Computed values

rock salt lanthanum monoselenide in Fm-3m | DFT (PBE) | unit cell volume (Z = 4) 228.2 Å³
Ba<sub>5</sub>Nb<sub>2</sub>O<sub>9</sub> in P6<sub>3</sub>/mmc | DFT (r2SCAN) | unit cell volume (32 atoms) 587.5 Å³
InGaAl3As5 in Imm2 | DFT (r2SCAN) | unit cell volume 477.7 Å³ | number of formula units Z 2 | volume per atom 23.88 Å³
K2NaAsO4 in P21/m | DFT (r2SCAN) | unit cell volume 261.3 Å³ | number of atoms in the cell 16
Ba<sub>3</sub>SrGe<sub>2</sub> in Pmc2<sub>1</sub> | DFT (r2SCAN) | unit cell volume 452.9 Å³ | number of formula units Z 2
K2WSe4 in Pnma | hybrid DFT (HSE06) | unit cell volume (28 atoms) 927.6 Å³
CaLa<sub>2</sub>Ga in Cmcm | DFT (r2SCAN) | unit cell volume (Z = 4) 544.2 Å³ | volume per atom 34.01 Å³
B2 PtTi in Pm-3m | DFT (r2SCAN) | unit cell volume 31.63 Å³ | number of formula units Z 1